Simulation summary

VTa₃C₄ (Pmmm) by PET-OMAD-S (machine-learned potential) → unit cell volume (Z = 1) 83.81 Å³